Computed values

gold aluminum telluride AuAlTe2 (#122); Boltzmann equation in r2SCAN+rVV10; mean width of the phonons, as a share of their frequency, at 300 K by the Boltzmann equation in r2SCAN: 13.05 %
magnesiochromite (magnesium chromite), temperature: 300; Boltzmann equation in r2SCAN; mean width of the phonons, as a share of their frequency, at 300 K by the Boltzmann equation in r2SCAN: 0.46 %; share of the lattice thermal conductivity that is tunnelling between modes at 300 K by the Boltzmann equation in r2SCAN: 1.40 %
nickel(II) stannate (#148), temperature: 300; Boltzmann equation in r2SCAN+rVV10; mean width of the phonons, as a share of their frequency, at 300 K by the Boltzmann equation in r2SCAN: 1.30 %; share of the lattice thermal conductivity that is tunnelling between modes at 300 K by the Boltzmann equation in r2SCAN: 2.00 %
Pb2SeS (#166); Boltzmann equation in r2SCAN; mean width of the phonons, as a share of their frequency, at 300 K by the Boltzmann equation in r2SCAN: 11.45 %